Compound	Symmetry	measured	Theory	Result
HfRhGa5	P4/mmm	-	r2SCAN	density ρ 8.97 g cm⁻³; decomposition energy (negative if stable) -5 meV atom⁻¹; E_coh 4.20 eV per atom; DOS at EF 0.30 per eV per atom
Li8HgCd3Cl16	Pm	-	r2SCAN+rVV10	density ρ 3.38 g cm⁻³; E_coh 3.11 eV per atom
NaBeSb	P63/mmc	density 3.71 g/cm³ (Ni2In type, directly measured density)	r2SCAN	density ρ 3.68 g cm⁻³; decomposition energy (negative if stable) 3 meV atom⁻¹; E_coh 2.78 eV per atom
CaMoO3	P-1	CaMoO3 (perovskite type, Pnma): density 5.171 g/cm³ (X-ray cell volume)	r2SCAN+U	density ρ 4.68 g cm⁻³; decomposition energy (negative if stable) 63 meV atom⁻¹
MgNiP	F-43m	-	r2SCAN	density ρ 4.40 g cm⁻³; decomposition energy (negative if stable) 189 meV atom⁻¹; E_coh 3.73 eV per atom; DOS at EF 0.52 per eV per atom
ordered Zr0.5Ti0.5Al2	P63mc	-	r2SCAN	density ρ 4.09 g cm⁻³; decomposition energy (negative if stable) 45 meV atom⁻¹; E_coh 4.62 eV per atom; DOS at EF 0.29 per eV per atom
gamma-Ge3N4	-	density 6.57 g/cm³ (γ, spinel)	r2SCAN+rVV10	density ρ 6.60 g cm⁻³; decomposition energy (negative if stable) 78 meV atom⁻¹; E_coh 4.63 eV per atom
KBF4	I41/a	KBF4 (orthorhombic, Pnma): density 2.498 g/cm³	r2SCAN+rVV10	density ρ 2.69 g cm⁻³; E_coh 5.07 eV per atom
LiMnTiBr6	P312	-	r2SCAN+U+rVV10	density ρ 4.15 g cm⁻³; decomposition energy (negative if stable) -3 meV atom⁻¹
CrBe4C3	R-3m	-	r2SCAN	density ρ 3.52 g cm⁻³; decomposition energy (negative if stable) 64 meV atom⁻¹; E_coh 5.34 eV per atom; DOS at EF 0.23 per eV per atom
BaFeO3	P63mc	BaFeO3 (perovskite type): density 6.303 g/cm³ (X-ray cell volume)	r2SCAN+U	density ρ 6.11 g cm⁻³; decomposition energy (negative if stable) 19 meV atom⁻¹
Co2Ge3S3	R-3	Co2Ge3S3 (R3): density 5.54 g/cm³ (directly measured density)	PBE	density ρ 5.42 g cm⁻³; decomposition energy (negative if stable) 76 meV atom⁻¹; E_coh 4.16 eV per atom; DOS at EF 0.02 per eV per atom
CaPrGa2	Amm2	-	r2SCAN	density ρ 5.01 g cm⁻³; decomposition energy (negative if stable) 21 meV atom⁻¹; DOS at EF 0.67 per eV per atom
CsRhSe2	R-3m	-	r2SCAN+rVV10	density ρ 6.53 g cm⁻³; decomposition energy (negative if stable) -9 meV atom⁻¹; E_coh 3.85 eV per atom
Rb2TlPdCl5	P4/nmm	-	r2SCAN	density ρ 3.99 g cm⁻³; decomposition energy (negative if stable) 38 meV atom⁻¹; E_coh 3.07 eV per atom
ErPt2B2C	I4/mmm	-	r2SCAN	density ρ 12.87 g cm⁻³; decomposition energy (negative if stable) 92 meV atom⁻¹; DOS at EF 0.37 per eV per atom
Ac2PtAs	P4/mmm	-	r2SCAN	density ρ 9.45 g cm⁻³; E_coh 5.30 eV per atom; DOS at EF 0.659 per eV per atom
UTaN2	Pnma	-	r2SCAN	density ρ 14.65 g cm⁻³; decomposition energy (negative if stable) -49 meV atom⁻¹; E_coh 7.24 eV per atom; DOS at EF 0.43 per eV per atom
NbRuSb half-Heusler	-	-	r2SCAN	density ρ 8.96 g cm⁻³; E_coh 5.62 eV per atom
Cs3LaOBr4	Cmmm	-	r2SCAN	density ρ 4.39 g cm⁻³; E_coh 3.97 eV per atom
ZrNiH	Cmcm	-	r2SCAN	density ρ 7.29 g cm⁻³; decomposition energy (negative if stable) 82 meV atom⁻¹; E_coh 4.67 eV per atom; DOS at EF 0.47 per eV per atom
Ca2PCl	R-3m	-	PBEsol	density ρ 2.470 g cm⁻³; avg. NN distance rNN 2.852 Å; cell parameter a 4.135 Å; c 19.97 Å; Cl-site bond length averaged over the 6 nearest neighbours 3.043 Å
TlYbCl3	Pnma	-	r2SCAN+rVV10	density ρ 5.68 g cm⁻³; E_coh 3.82 eV per atom
Ti2V3Ir2Al	P-4m2	-	PBE	density ρ 9.46 g cm⁻³; decomposition energy (negative if stable) 57 meV atom⁻¹; E_coh 6.13 eV per atom
CaMg2Cl6	P-31m	-	r2SCAN	density ρ 2.36 g cm⁻³; decomposition energy (negative if stable) 6 meV atom⁻¹; E_coh 3.83 eV per atom
rock-salt CdTe	Fm-3m	CdTe (zincblende, F-43m): density 5.87 g/cm³	PBEsol	density ρ 7.371 g cm⁻³; avg. NN distance rNN 3.001 Å; cell parameter a 6.003 Å; shortest distance between cadmium and a neighbouring atom 3.001 Å
HfSn	P213	-	PBEsol	density ρ 11.26 g cm⁻³; DOS at EF 0.89 per eV per atom
Ca6PtHg3	Immm	-	r2SCAN	density ρ 6.01 g cm⁻³; decomposition energy (negative if stable) 27 meV atom⁻¹; E_coh 2.56 eV per atom; DOS at EF 0.55 per eV per atom
AgCdF4	C2/m	-	r2SCAN	density ρ 6.12 g cm⁻³; decomposition energy (negative if stable) 24 meV atom⁻¹; E_coh 3.13 eV per atom
K2Hg3S4	Ibam	K2Hg3S4 (phase not stated): density 5.68 g/cm³ (orthorhombic, X-ray density)	r2SCAN	density ρ 5.55 g cm⁻³; decomposition energy (negative if stable) 10 meV atom⁻¹; E_coh 2.34 eV per atom
MgIrSi	Pnma	-	r2SCAN	density ρ 8.81 g cm⁻³; E_coh 5.26 eV per atom; DOS at EF 0.35 per eV per atom
KAgTe	P63/mmc	-	r2SCAN+rVV10	density ρ 4.95 g cm⁻³; decomposition energy (negative if stable) -32 meV atom⁻¹; E_coh 2.94 eV per atom